formula; space group; functional; result
Cu2ZnSiTe4(001) covered by LiZn(100); -; r2SCAN+rVV10; "shortest nearest-neighbour distance across the interface 2.44 angstrom; interface dipole (ID) -0.59 eV"
Au3CuSr2Ge4; P-4m2; DFT (r2SCAN); resistivity × MFP, worst axis 22.7 ×10⁻¹⁶ Ω m²